At the r²SCAN+rVV10 with HSE06 band edges level, orthorhombic GdAlO3(001) deposited on monoclinic Ta2O5(100) (remark: 4f levels left out) shows a valence band lineup (GdAlO3 measured from Ta2O5) of 0.516 eV and a conduction band lineup (GdAlO3 measured from Ta2O5) of 2.67 eV.
According to r²SCAN+rVV10 with HSE06 band edges, I-4 InPS4(100) on P-4m2 InGaAs2(001) [zincblende (100)] has a valence band lineup (InPS4 measured from InGaAs2) of -2.17 eV and a conduction band lineup (InPS4 measured from InGaAs2) of 0.73 eV.
At the r²SCAN+rVV10 with HSE06 band edges level, zinc-blende AlSb(110) deposited on proustite Ag3AsS3(11-20) shows a valence band lineup (AlSb measured from Ag3AsS3) of 0.73 eV and a conduction band lineup (AlSb measured from Ag3AsS3) of 0.51 eV.
According to HSE06, F-43m GaSb(100) on P-4m2 InGaAs2(001) [zincblende (100)], fit 4 (remark: not checked against measurements) has a valence band lineup (GaSb measured from InGaAs2) of 0.55 eV and a conduction band lineup (GaSb measured from InGaAs2) of 0.62 eV.
At the r²SCAN+rVV10 with HSE06 band edges level, tetragonal AgAlS2(101) deposited on fluorite CaF2(111) shows a valence band lineup (AgAlS2 measured from CaF2) of 4.44 eV and a conduction band lineup (AgAlS2 measured from CaF2) of -1.86 eV.
According to r²SCAN+rVV10 with HSE06 band edges, tetragonal HfO2(100) deposited on orthorhombic CaTiO3(010) has a valence band lineup (HfO2 measured from CaTiO3) of -0.402 eV and a conduction band lineup (HfO2 measured from CaTiO3) of 1.98 eV.
At the r²SCAN+rVV10 with HSE06 band edges level, cubic GaAs(110) deposited on 2H-AgAlO2(10-10) shows a valence band lineup (GaAs measured from AgAlO2) of 1.96 eV and a conduction band lineup (GaAs measured from AgAlO2) of 0.39 eV.
According to r²SCAN+rVV10 with HSE06 band edges, rhombohedral MgTiO3(10-14) deposited on orthorhombic OsP2(010), lattice match 2 has a valence band lineup (MgTiO3 measured from OsP2) of -3.03 eV and a conduction band lineup (MgTiO3 measured from OsP2) of 0.856 eV.
At the r²SCAN+rVV10 with HSE06 band edges level, chalcopyrite AgInTe2(110) deposited on orthorhombic Ca3SiO(001) shows a valence band lineup (AgInTe2 measured from Ca3SiO) of -0.975 eV and a conduction band lineup (AgInTe2 measured from Ca3SiO) of -0.732 eV.
At the r²SCAN+rVV10 with HSE06 band edges level, cubic PbTe(111) deposited on rhombohedral KSmS2(0001) (remark: 4f levels left out) shows a valence band lineup (PbTe measured from KSmS2) of 1.48 eV and a conduction band lineup (PbTe measured from KSmS2) of -1.23 eV.
According to r²SCAN+rVV10 with HSE06 band edges, orthorhombic Sr2In2O5(100) deposited on fluorite ThO2(110) has a valence band lineup (Sr2In2O5 measured from ThO2) of 0.80 eV and a conduction band lineup (Sr2In2O5 measured from ThO2) of -2.94 eV.
At the r²SCAN+rVV10 with HSE06 band edges level, rhombohedral RhF3(10-14) deposited on cubic SrF2(110) shows a valence band lineup (RhF3 measured from SrF2) of 1.99 eV and a conduction band lineup (RhF3 measured from SrF2) of -3.88 eV.
At the r²SCAN+rVV10 with HSE06 band edges level, orthorhombic PbO(100) deposited on cubic InAs(110) shows a valence band lineup (PbO measured from InAs) of -0.60 eV and a conduction band lineup (PbO measured from InAs) of 2.01 eV.
According to r²SCAN+rVV10 with HSE06 band edges, Fm-3m LiF(100) on R-3m KYS2(10-14) has a valence band lineup (LiF measured from KYS2) of -4.64 eV and a conduction band lineup (LiF measured from KYS2) of 3.95 eV.
At the r²SCAN+rVV10 with HSE06 band edges level, hexagonal WS2(0001) deposited on rhombohedral Bi2GeTe4(0001) shows a valence band lineup (WS2 measured from Bi2GeTe4) of -0.394 eV.
According to r²SCAN+rVV10 with HSE06 band edges, orthorhombic Sr2Si(100) deposited on cubic Ge(111) has a valence band lineup (Sr2Si measured from Ge) of -0.398 eV and a conduction band lineup (Sr2Si measured from Ge) of -0.277 eV.